First-principles data

We ran DFT (r2SCAN) on beta-NaFeO2-type LISe and found that its conventional cell volume is 421.9 Å³ and its number of formula units Z is 4.
When monoclinic ZrVSbO₇ in #9 is calculated with r²SCAN+rVV10, the conventional cell volume (40 atoms) is 461.6 Å³.
When trigonal CaGaSnH in #156 is calculated with DFT (PBE), the conventional cell volume is 82.65 Å³ and the number of formula units Z is 1.
When Ga4P3N in Cm is calculated with GFN1-xTB (tight binding), the conventional cell volume (Z = 2) is 323.7 Å³.
When monoclinic Y₂Au₂Zn₃ in #12 is calculated with PET-MAD-S 1.6 (machine-learned potential), the conventional cell volume (14 atoms) is 274.1 Å³ and the volume per atom is 19.58 Å³.
When epsilon-indium(II) selenide is calculated with rVV10, the conventional cell volume is 245.3 Å³, the number of atoms in the cell is 8 and the volume per atom is 30.66 Å³.
When orthorhombic BaZn₂As₂ in #62 is calculated with DFT (LDA), the conventional cell volume (20 atoms) is 434.3 Å³.
We ran DFT (r2SCAN) on tetragonal CsPd₄Se₂Cl₄ in #111 and found that its conventional cell volume is 290.9 Å³ and its number of formula units Z is 1.